Computed values

LaCu2P2 in I4/mmm, No. 139 by DFT-r2SCAN → energy of formation -0.83 eV/atom
Sn5AsTe4 in I4, No. 79 by r2SCAN+rVV10 → interband ε2 (0.5 eV) 5.9, interband ε2 (0.75 eV) 1.6, interband ε2 (1 eV) 5.3, interband ε2 (1.25 eV) 26, interband ε2 (1.5 eV) 65, interband ε2 (2 eV) 46